Simulation summary

According to r2SCAN+U, CuBe₂O₂F (space group R3̄m) (temperature: 300, grain: 20) has a κ_ph ∥ c (300 K, BTE, r2SCAN with Hubbard U) of 60.40 W m⁻¹ K⁻¹.

At the r2SCAN+U level, LuCu₆Ta₇O₂₂ (space group C2) (temperature: 300) shows a κ_ph ∥ c (300 K, BTE, r2SCAN with Hubbard U) of 1.71 W m⁻¹ K⁻¹.